DFT results

Task: estimate the PET-MAD-S 1.6+D3(BJ) (machine-learned potential) result for β-gallium(II) sulfide (P63/mmc).
Answer: unit cell volume 169.9 Å³ and number of formula units Z 4